Simulation summary

- HfGe2–InAlAs2(001) interface: r2SCAN with HSE06 band edges (remark: this method failed a lab check: a barrier's change between two contacts on one III–V crystal; this method failed a lab check: a barrier's change between two nitrides or other such compounds on Si or Ge) n-type SBH 0.660 eV, p-type SBH 0.701 eV
- single-layer α-In2Se3 (octahedral In down)/NiSi2(111) interface: r2SCAN+rVV10 with HSE06 band edges (remark: the sheet didn't stay whole; this method failed a lab check: a barrier's change between two contacts, against spectra) n-type SBH -0.368 eV, p-type SBH 1.906 eV
- Pm-3m YZn(110) on R-3m Sr2NBr(10-14): r2SCAN+rVV10 with HSE06 band edges (remark: this method failed a lab check: a barrier's change between two metals on one substrate) n-type SBH 0.96 eV, p-type SBH 1.92 eV
- L12 Ni3Si(110) deposited on tetragonal AgGaS2(101): r2SCAN+rVV10 with HSE06 band edges (remark: this method failed a lab check: a barrier's change between two metals on one substrate) n-type SBH 1.03 eV, p-type SBH 1.24 eV
- hexagonal YGa2(11-20) deposited on orthorhombic Pb3O4(110): r2SCAN+rVV10 with HSE06 band edges (remark: this method failed a lab check: a barrier's change between two metals on one substrate) n-type SBH -0.01 eV, p-type SBH 1.76 eV
- I4/mcm Zr2Ni(110) on P-3m1 ZrSe2(0001): r2SCAN+rVV10 with HSE06 band edges (remark: this method failed a lab check: a barrier's change between two metals on one substrate) n-type SBH 0.153 eV, p-type SBH 0.693 eV
- Cmcm TiSi2(021) on Cmcm CaPtO3(110): r2SCAN+rVV10 with HSE06 band edges (remark: this method failed a lab check: a barrier's change between two metals on one substrate) n-type SBH 2.15 eV, p-type SBH 0.955 eV
- R-3m Bi4Se3(0001) on Fm-3m SrF2(111): r2SCAN+rVV10 with HSE06 band edges (remark: this method failed a lab check: a barrier's change between two metals on one substrate) n-type SBH 4.16 eV, p-type SBH 4.91 eV
- α-Co2Si(100) deposited on monoclinic Y2SiO5(20-1): r2SCAN+rVV10 with HSE06 band edges (remark: this method failed a lab check: a barrier's change between two metals on one substrate) n-type SBH 2.48 eV, p-type SBH 4.08 eV
- Ru(0001) coating on M′-fergusonite-type YTaO4(010): r2SCAN+rVV10 with HSE06 band edges n-type SBH 1.39 eV
- GdSi on AlGaSb2(001): r2SCAN with HSE06 band edges (remark: this method failed a lab check: a barrier's change between two contacts on one III–V crystal; this method failed a lab check: a barrier's change between two nitrides or other such compounds on Si or Ge; 4f levels left out) n-type SBH 0.48 eV, p-type SBH 0.37 eV
- B2 NdZn(100) deposited on orthorhombic AlInN2(010) [wurtzite (10-10)]: r2SCAN+rVV10 with HSE06 band edges (remark: this method failed a lab check: a barrier's change between two metals on one substrate; 4f levels left out) n-type SBH 0.798 eV, p-type SBH 1.72 eV
- Ag(111) coating on Al2O3(0001) (corundum type): r2SCAN+rVV10 with HSE06 band edges n-type SBH 5.30 eV; vs experiment: Ag on Al2O3: Schottky barrier for electrons = 2.71 eV (film, 77 K, thermally grown AlOx, 2.5 nm, Fowler-Nordheim tunnelling onset)
- ZrGe2–In2AsP(110) interface: r2SCAN with HSE06 band edges (remark: this method failed a lab check: a barrier's change between two contacts on one III–V crystal; this method failed a lab check: a barrier's change between two nitrides or other such compounds on Si or Ge) n-type SBH -0.27 eV, p-type SBH 1.02 eV